Calculated properties

MACE-MPA-0 (machine-learned potential) predicts that Ag₂Ni₆RhAl₇ (I4̄2m) has a volume of the unit cell of 425.2 Å³, a number of atoms in the cell of 32 and a volume per atom of 13.29 Å³.
PBE+U gives VSnLa₃O₈ (Cmcm) a cell volume of 838.8 Å³ and a number of formula units Z of 4.
r2SCAN+rVV10 predicts that trifluorosulfonium tetrafluoroborate (Cmc2₁) has a unit cell volume of 530.6 Å³ and a number of formula units Z of 4.
DFT-PBE gives InGaN₂ (P4̄m2) a volume of the unit cell of 55.86 Å³ and a number of formula units Z of 1.